crystal	symmetry	case	theory	density of states within about 0.2 eV of the Fermi level [states/eV per atom]
HfZr2Se2Te4	Cm	sheet, 2 layers	r2SCAN+D3(BJ)	0.139